Calculated properties

According to GGA-PBEsol, Co4ScP2 in P42/mnm, tetragonal has a net magnetic moment of 0.00 μB/formula unit. At the GGA-PBE level, CsInF4 in P4/mmm shows a net magnetic moment of 0.00 μB/formula unit. According to r²SCAN, Pt16Co8BP3 in P4/mmm, tetragonal has a net magnetic moment of 19.71 μB/formula unit. According to GGA-PBE, AlCr2B2 in Pmmn, orthorhombic has a net magnetic moment of 0.00 μB/formula unit.